First-principles data

| formula | space group | case | method | result | lab value |
|---|---|---|---|---|---|
| C18H12Fe2O7S | P-1 | - | r2SCAN+rVV10 | computed Eg (direct) 2.37 eV | - |
| Sr2CdZrS5 | Cmc2_1 | - | HSE06 hybrid DFT | computed Eg (direct) 2.02 eV; computed band gap in the presence of spin-orbit coupling 1.96 eV | - |
| CsBiGeS4 | P2_1/c | structure relaxed with r2SCAN+rVV10 | evGW0 | computed Eg (direct) 3.34 eV | - |
| C8H12O8Si | P-42_1c | - | HSE06 hybrid DFT | computed Eg (direct) 6.52 eV; computed band gap in the presence of spin-orbit coupling 6.52 eV | - |
| yellow-phase CsSnI3 | Pnma | on the r2SCAN+rVV10 structure | HSE06 with spin-orbit coupling | computed Eg (direct) 2.57 eV | - |
| Ag7AsS6 | P213 | - | r2SCAN+rVV10 | computed Eg (direct) 0.79 eV | - |
| marcasite-type RuAs2 | Pnnm | - | revPBE | computed Eg (direct) 0.78 eV | - |
| Ga2GeS | I-42d | - | GW (G0W0 from r2SCAN) | computed Eg (direct) 1.62 eV; quasiparticle renormalization factor Z at the VBM 0.77; quasiparticle weight at the conduction band minimum 0.78; computed band gap in the presence of spin-orbit coupling 1.60 eV; computed direct gap Eg,dir with spin-orbit coupling included 1.60 eV | - |
| In2PaTaO8 | Cmmm | - | HSE06 hybrid DFT | computed Eg (direct) 4.58 eV; computed band gap in the presence of spin-orbit coupling 4.46 eV; computed direct gap Eg,dir with spin-orbit coupling included 4.46 eV | - |
| In2Mo2O7(SeO3)2·H2O | C2/c | - | HSE06 hybrid DFT | computed Eg (direct) 4.53 eV; computed band gap in the presence of spin-orbit coupling 4.48 eV | - |
| CsVN2 | Fd-3m | - | HSE06 hybrid DFT | computed Eg (direct) 1.30 eV; computed band gap in the presence of spin-orbit coupling 1.28 eV | - |
| C6H18FeHgN4Sb2Se5 | P-1 | - | HSE06 hybrid DFT | computed Eg (direct) 2.19 eV; computed band gap in the presence of spin-orbit coupling 2.18 eV | - |
| Sr3FeScO6 | R-3c | - | HSE06 hybrid DFT | computed Eg (direct) 3.42 eV | - |
| PtS2 | R-3m | - | HSE06 hybrid DFT | computed Eg (direct) 2.30 eV; computed band gap in the presence of spin-orbit coupling 2.11 eV; computed direct gap Eg,dir with spin-orbit coupling included 2.31 eV | PtS2 (P-3m1): band gap = 0.95 eV (layer-type structure) |
| AlTa2O6 | Cmmm | non-spin-polarized | HSE06 hybrid DFT | computed Eg (direct) 1.36 eV; calculated density 8.36 g/cm3 | - |
| K4AgBr5 | I4 | - | HSE06 hybrid DFT | computed Eg (direct) 4.32 eV; computed band gap in the presence of spin-orbit coupling 4.17 eV | - |